Q: What does r2SCAN+U+rVV10 give for RbSrVCl6 (rubidium strontium vanadium chloride) (P312)?
A: The average electron effective mass is 13.00 m_0.

Q: What does r2SCAN+U give for MnYGeO5 (P-1)?
A: The average electron effective mass is 3.30 m_0.

Task: estimate the LDA result for VCu3SSe3 (R3m).
Answer: average electron effective mass 1.50 m_0

Task: estimate the LDA result for MgRbAsBr6 (P312).
Answer: average electron effective mass 1.17 m_0

Task: estimate the PBEsol result for Rb2NaIrCl6 (rubidium sodium iridium chloride) (I4/m) (remark: doubtful).
Answer: average electron effective mass 0.74 m_0

Q: What does LDA give for C5H5I3GaN (P21/c)?
A: The average electron effective mass is 6.05 m_0.

Q: What does r2SCAN+rVV10 give for BaHgCdBr6 (barium mercury cadmium bromide) (P312)?
A: The average electron effective mass is 0.53 m_0.

Q: What does r2SCAN give for LaVSe3 (Pnma)?
A: The average electron effective mass is 1.30 m_0.